DFT results

## tetragonal GaRhCa [P4/nmm]
r²SCAN results
bare plasma frequency ω_pl: 2.34 eV
RMS Fermi velocity: 4.24 ×10⁵ m/s
product of resistivity and mean free path: 39.9 ×10⁻¹⁶ Ω m²
ħω_p,min: 1.21 eV
ω_p,max: 2.74 eV
product of bulk resistivity and mean free path (ρ_0λ) along the optimal axis: 30.0 ×10⁻¹⁶ Ω m²

## GaAlN2 [Pmc21], Ga 2p3/2 core level
HSE results
core-electron binding energy (CEBE) measured from the VB top: 1112.10 eV

## AlB2-type CrB2, (11-20) biaxial strain, ε = +0.75%
SOGGA results
frequency of the lowest Γ-point optical mode (negative values denote imaginary frequencies): 428.8 cm-1

## BaAl2O(BO3)2 [R32]
r²SCAN results
mean vibrational wavenumber of the Ba sublattice: 96 cm-1
mean vibrational wavenumber of the Al sublattice: 489 cm-1
mean vibrational wavenumber of the B sublattice: 918 cm-1
mean vibrational wavenumber of the O sublattice: 494 cm-1

## monoclinic WCa3O6 [P2_1/c], nitrogen substituting for oxygen, on the 4e position, fractional coordinates 0.26, 0.73, 0.43
r2SCAN with HSE06 band edges results
number of unpaired spins in charge state +3: 2
number of unpaired spins in charge state +2: 1
number of unpaired spins in charge state +1: 0.00
number of unpaired spins in charge state -1: 0.00

## monoclinic GaZnBa2N [P2_1/m]
r2SCAN+rVV10 results
incompressibility: 38 GPa

## tetragonal C8H8Br2CoN4 [I4_122]
r2SCAN+rVV10 and HSE06 results
total (electronic + ionic) dielectric constant: 3.9

## orthorhombic AlAu6Ba2Ge [Immm]
r²SCAN results
n(Ba 5p) per atom summed over filled states: 6.0
Ba 5p-band center vs. E_F (occupied states): -14.23 eV
n(Au 5d) per atom summed over filled states: 9.8
Au 5d-band center vs. E_F (occupied states): -4.68 eV
n(Al 3p) per atom summed over filled states: 2.9
Al 3p-band center vs. E_F (occupied states): -3.40 eV

## orthorhombic Pt3NiSc4 [Pmmm]
r²SCAN results
mean Bader effective charge Q_B of Sc: 1.64 e
mean Bader effective charge Q_B of Ni: -1.24 e
mean Bader effective charge Q_B of Pt: -1.77 e

## tetragonal BaLi2GeTe4 [I-42m]
r2SCAN+rVV10 results
m*_DOS (electrons): 0.31 m_e
effective density of states in the conduction band at 300 K: 4.4e+18 cm⁻³
energy separation to the next conduction band: 2.75 eV
hole mass: 0.57 m_e
valence band DOS mass: 0.58 m_e
N_V (300 K): 1.1e+19 cm⁻³

## hexagonal Mn5Si3 [P6_3/mcm]
r²SCAN results
lattice vibrational free energy at 50 K: 47 meV/atom
lattice vibrational free energy at 100 K: 45 meV/atom
lattice vibrational free energy at 200 K: 34 meV/atom
lattice vibrational free energy at 298 K: 14 meV/atom
lattice vibrational free energy at 600 K: -89 meV/atom
lattice vibrational free energy at 1000 K: -283 meV/atom

## Fd-3m LiGa(100) on Pnma Sr3GeO(010)
r2SCAN+rVV10 with HSE06 band edges results
remark: this method failed a lab check: a barrier's change between two metals on one substrate
barrier height Φ_Bn: 0.79 eV
barrier height Φ_Bp: -0.13 eV